We ran r²SCAN on Ge5 Pt2 (C2/c) and found that its interband ε2 (3 eV) is 23 and its interband ε2 (5 eV) is 11.